First-principles data

compound  space group  case  theory  remark  E_vac − E_CBM [eV]
SrSbAsO6  P312  (0001) surface, ending in half a plane of Sr over 3 O, from the bulk band edges  r2SCAN  -  0.74
perovskite strontium hafnium sulfide  Pnma, #62  (100) facet, d_slab = 7.0 Å  HSE06  -  3.60
painite (CaAl₉ZrO₁₅(BO₃))  -  (11-20) facet, top layer a half-occupied layer of Ca₂Zr₂B₂, then O, from the bulk band edges  r2SCAN  -  1.14
ZrVO₄  C2/m, #12  (001) facet, top layer O, then O and ZrV, from the bulk band edges  r2SCAN+U  -  4.94
NbReS₄  P-1, #2  isolated sheet, 1 monolayer  HSE06+D3(BJ)  doubtful: this k-mesh is coarse for a metal  5.70
MnSnF6  R-3  (10-14) surface, ending in F over F, from the bulk band edges  HSE06  -  4.81
SrGa2O4  Ama2  (100) surface, ending in GaO over O, from the bulk band edges  r2SCAN  -  4.80
copper tungstate (CuWO₄)  P-1, #2  (100) facet, top layer O, then O, CuW, O, O and O, from the bulk band edges  r2SCAN  -  5.81
AgSbTeO₆  P-31c, #163  (0001) facet, top layer a half-occupied layer of Ag, then 3 O, from the bulk band edges  HSE06  -  4.83
Cs₃Y₂(NH₂)₉  R-3c, #167  (11-20) facet, top layer 2 H, then 2 H and 2 Cs, from the bulk band edges  HSE06  -  0.24
Ca₂HfS₄  Cmmm, #65  (201) facet, top layer S, then Ca₂HfS₂, from the bulk band edges  r2SCAN  -  3.39
lithium hexafluorobismuthate (LiBiF₆)  R-3, #148  (01-12) facet, top layer a half-occupied layer of F, then 2 F and LiBi, from the bulk band edges  r2SCAN  -  7.39